First-principles data

PbFI, ultrathin sheet by DFT-PBEsol -> in-plane ⟨Y2D⟩ 46.78 N/m